Compound, Space group, Method, Result
NaIr3O9, "P-3m1, trigonal", r²SCAN, cell volume V 162.2 Å³; number of formula units Z 1
rock-salt CaS, Fm-3m, SevenNet-l3i5 (machine-learned potential), unit-cell volume 186.9 Å³; number of formula units Z 4
Pt2ZnAl, "I4/mmm, tetragonal", r²SCAN, unit cell volume 113.6 Å³; number of atoms in the cell 8
La2Pt4Zn3Ga, "P-4m2, tetragonal", r²SCAN, volume of the conventional unit cell 192.7 Å³; number of formula units Z 1
ScGa3O6, Cm, LDA, unit cell volume 206.1 Å³; number of atoms in the cell 20
Ge6SiC5, Cm, r²SCAN, unit cell volume (24 atoms) 320.1 Å³
SbAs, "R3m, rhombohedral", vdW-DF3-opt2, "unit-cell volume (hexagonal axes, 6 atoms) 157.1 Å³; volume per atom 26.18 Å³"
PdCuZn, "I4mm, tetragonal", r²SCAN, unit-cell volume 79.01 Å³; number of formula units Z 2; volume per atom 13.17 Å³
In3GaAs4, "Pm-3m, cubic", HSE06, unit cell volume 175.7 Å³; number of formula units Z 1
chalcopyrite MgGeP2, -, optB86b-vdW, unit cell volume (Z = 4) 355.7 Å³
PbW2O7, Cmc21, HSE06+D3, volume of the unit cell 500.4 Å³; number of formula units Z 4; volume per atom 12.51 Å³
rock-salt YSb, Fm-3m, r²SCAN+D4, unit cell volume 237.0 Å³; number of atoms in the cell 8
La3ZrSb2, "P-4m2, tetragonal", r²SCAN, cell volume 186.5 Å³; number of formula units Z 1
BN, P-6m2, rVV10, unit cell volume (4 atoms) 36.10 Å³
LuIr2, Fd-3m, HSE06, cell volume V 415.9 Å³; number of atoms in the cell 24; volume per atom 17.33 Å³
LaAgAs, P63/mmc, optB88-vdW, unit cell volume 146.8 Å³; number of atoms in the cell 6; volume per atom 24.47 Å³
rocksalt LiBr, -, PBE, unit cell volume 167.3 Å³; number of formula units Z 4
CsAgLaCl5, "C2/c, monoclinic", r²SCAN+rVV10, volume of the unit cell 1075 Å³; number of atoms in the cell 32; volume per atom 33.58 Å³
fcc Pd, -, LDA, volume of the unit cell (4 atoms) 56.79 Å³
Ga6N5P, "Cm, monoclinic", MACE-MPA-0 (machine-learned potential), unit cell volume (24 atoms) 313.0 Å³
LiIn, "R-3m, rhombohedral", r²SCAN, "unit cell volume (hexagonal axes, Z = 3) 127.8 Å³"
Nb4Mn2Ir4NiPtAl4, "I-42m, tetragonal", PBEsol, unit cell volume (32 atoms) 457.5 Å³
SnSi3, P-4m2, revPBE, conventional cell volume 97.04 Å³; number of formula units Z 1; volume per atom 24.26 Å³
KRbMg3GeP4, "P2, monoclinic", PBEsol+D3(BJ), unit cell volume 229.3 Å³; number of atoms in the cell 10